Computed values

## β-AlCaF$_5$
DFT-r2SCAN results
distance to the next valence band: 0.00 eV

## Cl$_6$RbTl$_5$ (space group No. 12)
r²SCAN+rVV10 results
distance to the next valence band: 0.27 eV

## C$_{10}$H$_{18}$N$_4$O$_6$ (space group No. 2)
r²SCAN+rVV10 results
distance to the next valence band: 0.16 eV

## La3TaO7 (space group P-1)
DFT-r2SCAN results
distance to the next valence band: 0.00 eV